DFT-r2SCAN predicts that the CaRuGa$_{2}$ (010) surface in Pnma (10.2 Å thin film) has a surface energy γ of 1.14 J/m2. DFT-r2SCAN gives the ordered NiGe$_{0.5}$Si$_{0.5}$ (001) surface in P2$_{1}$/m (11.3 Å thin film) a surface energy γ of 1.55 J/m2. DFT-r2SCAN predicts that the (010) surface of Sr3Bi5 in Fdd2 has a surface energy γ of 0.38 J/m2. DFT-r2SCAN gives the Rb$_{2}$PdO$_{2}$ (010) surface in Cmc2$_{1}$ (16.8 Å thin film) a surface energy γ of 0.64 J/m2. DFT-r2SCAN gives the (10$\bar{1}$1) face of strontium vanadate chlorapatite (Sr$_{5}$V$_{3}$O$_{12}$Cl) a surface energy γ of 0.70 J/m2. r2SCAN+rVV10 predicts that the CsCuBr$_{3}$ (110) surface in C222$_{1}$ (outermost layer Cs, subsurface Br) has a surface energy γ of 0.33 J/m2. DFT-r2SCAN gives the Zn$_{2}$GaO$_{2}$N (190) surface in Cmc2$_{1}$ a surface energy γ of 1.42 J/m2. DFT-r2SCAN gives the ZnSc$_{2}$S$_{4}$ (111) surface in Fd$\bar{3}$m a surface energy γ of 0.83 J/m2. DFT-PBEsol predicts that the Ti$_{6}$Ga$_{2}$O (111) surface in Fm$\bar{3}$m (9.3 Å thin film) has a surface energy γ of 2.40 J/m2. r2SCAN+rVV10 gives the C$_{7}$H$_{12}$Li$_{2}$O$_{11}$S (100) surface in P$\bar{1}$ (outermost layer half a plane of H, subsurface half a plane of H$_{4}$O$_{4}$, H, HO, 2 C, half a plane of H and O) a surface energy γ of 0.28 J/m2. DFT-r2SCAN predicts that the BaMgSbBr (001) surface in P4/nmm (remark: may be polar) has a surface energy γ of 1.02 J/m2. r2SCAN+rVV10 gives the (331) surface of InAl3As4 in P-43m (remark: may be polar) a surface energy γ of 1.08 J/m2. DFT-r2SCAN gives the (110) surface of HoNi4In6 in I-42m (no spin) a surface energy γ of 1.19 J/m2. r2SCAN+rVV10 predicts that the Sr$_{2}$Bi$_{2}$Se$_{5}$ (0001) surface in P$\bar{3}$m1 has a surface energy γ of 0.15 J/m2. DFT-r2SCAN predicts that the Nb$_{3}$W (210) surface in Fm$\bar{3}$m has a surface energy γ of 2.75 J/m2. DFT-r2SCAN gives the NaHgAs (010) surface in Pnma a surface energy γ of 0.31 J/m2. r2SCAN+rVV10 gives the (301) surface of Cs2Cd3S4 in Pnma a surface energy γ of 0.52 J/m2. DFT-r2SCAN predicts that the Li$_{3}$Sr$_{3}$Ni$_{4}$N$_{4}$ (103) surface in Immm (outermost layer half a plane of Li, subsurface LiSr) has a surface energy γ of 0.82 J/m2. DFT-r2SCAN predicts that the pseudobrookite Ga$_{2}$TiO$_{5}$ (011) surface (another termination) (remark: may be polar) has a surface energy γ of 1.44 J/m2. MACE-MPA-0+D3(BJ) (machine-learned potential) predicts that the ordered AlP$_{0.5}$Sb$_{0.5}$ (11$\bar{2}$0) surface in R3m (6.2 Å thin film) has a surface energy γ of 0.75 J/m2. DFT-r2SCAN gives the L21 Co$_{2}$TiGe (111) surface a surface energy γ of 2.54 J/m2. DFT-r2SCAN predicts that the NaAu$_{4}$In$_{2}$ (112) surface in I4/mmm has a surface energy γ of 0.52 J/m2. EAM (force field) gives the PtCuAl (11$\bar{2}$0) surface in P$\bar{3}$m1 (4.2 Å thin film) a surface energy γ of 1.62 J/m2. DFT-r2SCAN predicts that the LiPd$_{2}$Al (110) surface in Fm$\bar{3}$m has a surface energy γ of 1.29 J/m2.